compound & symmetry & system & method & remark & result \\
\hline
MgZnSe2 & Pna21 & interstitial Mg, in the growth that favours it most & r2SCAN+rVV10 with HSE06 band edges & further charges may be stable & formation energy with Fermi level at valence band top (charge +2) -1.55 eV \\
orthorhombic Cs3AsS4 & Pnma & substitutional Cl impurity at the S site (Cl_S), 4c position, (x, y, z) = (0.21, 0.25, 0.75), growth chemical potentials minimizing the defect's E_form & r2SCAN+rVV10 with HSE06 band edges & - & formation energy with Fermi level at valence band top (charge +1) -0.43 eV; formation energy with Fermi level at valence band top (charge 0) 1.05 eV; formation energy with Fermi level at valence band top (charge -1) 3.07 eV \\
triclinic AlK3As2 & P-1 & substitutional Mg impurity at the Al site (Mg_Al), 2i site at (0.43, 0.28, 0.08), under the growth conditions most favorable for the defect & r2SCAN+rVV10 with HSE06 band edges & further charges may be stable & formation energy with Fermi level at valence band top (charge 0) 0.54 eV; formation energy with Fermi level at valence band top (charge -1) 0.90 eV \\
rhombohedral GaInZnO4 & R3m & substitutional Ta impurity at the Ga site (Ta_Ga), in the growth limit that most favours this defect & r2SCAN with HSE06 band edges & further charges may be stable & formation energy with Fermi level at valence band top (charge +2) -4.03 eV; formation energy with Fermi level at valence band top (charge 0) 1.85 eV \\
GaAlP2 & R3m & Ga vacancy, in the growth that favours it most & r2SCAN with HSE06 band edges & further charges may be stable & formation energy with Fermi level at valence band top (charge -3) 7.38 eV \\
melilite-type MgBa2Si2O7 & - & substitutional Li impurity at the Mg site (Li_Mg), in the growth limit that most favours this defect & r2SCAN with HSE06 band edges & further charges may be stable & formation energy with Fermi level at valence band top (charge 0) 1.52 eV; formation energy with Fermi level at valence band top (charge -1) 3.33 eV \\
orthorhombic ZnCaSrP2 & Cmc21 & substitutional Al impurity at the Zn site (Al_Zn), in the growth limit that most favours this defect & r2SCAN with HSE06 band edges & - & formation energy with Fermi level at valence band top (charge +1) -0.17 eV; formation energy with Fermi level at valence band top (charge 0) 0.81 eV \\
scheelite HfGeO4 & - & substitutional N impurity at the O site (N_O), in the growth limit that most favours this defect & r2SCAN with HSE06 band edges & further charges may be stable & formation energy with Fermi level at valence band top (charge +3) -0.98 eV; formation energy with Fermi level at valence band top (charge +1) 1.50 eV; formation energy with Fermi level at valence band top (charge 0) 2.98 eV; formation energy with Fermi level at valence band top (charge -1) 5.34 eV \\
tetragonal ordered CuGa0.5Al0.5Se2 & I-42m & substitutional Si impurity at the Al site (Si_Al), in the growth limit that most favours this defect & r2SCAN with HSE06 band edges & - & formation energy with Fermi level at valence band top (charge +1) -0.05 eV; formation energy with Fermi level at valence band top (charge 0) 1.29 eV; formation energy with Fermi level at valence band top (charge -1) 2.97 eV \\
orthorhombic Na2UO9P2 & Pna21 & interstitial O (O_i), in the growth limit that most favours this defect & r2SCAN with HSE06 band edges & - & formation energy with Fermi level at valence band top (charge +2) 1.46 eV; formation energy with Fermi level at valence band top (charge +1) 1.27 eV; formation energy with Fermi level at valence band top (charge 0) 2.60 eV; formation energy with Fermi level at valence band top (charge -1) 5.74 eV; formation energy with Fermi level at valence band top (charge -2) 8.58 eV \\
cubic ordered In0.25Al0.75P & P-43m & In monovacancy (V_In), in the growth limit that most favours this defect & r2SCAN with HSE06 band edges & further charges may be stable & formation energy with Fermi level at valence band top (charge -3) 8.01 eV \\
orthorhombic ThSrBr6 & Pmma & Br monovacancy (V_Br), 2f (0.25, 0.5, 0.05), growth limit minimizing the defect's ΔHf & r2SCAN+rVV10 with HSE06 band edges & further charges may be stable & formation energy with Fermi level at valence band top (charge +1) -2.67 eV; formation energy with Fermi level at valence band top (charge 0) 0.46 eV \\
BaCa5Te6 & C2/m & interstitial H, in the growth that favours it most & r2SCAN+rVV10 with HSE06 band edges & - & formation energy with Fermi level at valence band top (charge +1) 1.00 eV; formation energy with Fermi level at valence band top (charge -1) 3.12 eV \\
cubic Ba4NaSb3O12 & Im-3m & O monovacancy (V_O), position 12d, fractional coordinates 0.25, 0, 0.5, growth limit with the lowest E_form for this defect & r2SCAN with HSE06 band edges & - & formation energy with Fermi level at valence band top (charge +2) -3.63 eV \\
beta-MgSO4 & - & substitutional Li impurity at the Mg site (Li_Mg), in the growth limit that most favours this defect & r2SCAN with HSE06 band edges & further charges may be stable & formation energy with Fermi level at valence band top (charge 0) 1.16 eV; formation energy with Fermi level at valence band top (charge -1) 3.01 eV \\
monoclinic ordered Sc0.25Ga0.75N & Cm & Ga monovacancy (V_Ga), Wyckoff site 2a, (x, y, z) = (0.5, 0, 0.49), atomic chemical potentials minimizing the defect formation energy & r2SCAN with HSE06 band edges & further charges may be stable & formation energy with Fermi level at valence band top (charge +3) 3.71 eV; formation energy with Fermi level at valence band top (charge +2) 4.14 eV; formation energy with Fermi level at valence band top (charge +1) 5.58 eV; formation energy with Fermi level at valence band top (charge 0) 7.41 eV; formation energy with Fermi level at valence band top (charge -1) 8.61 eV; formation energy with Fermi level at valence band top (charge -2) 10.43 eV \\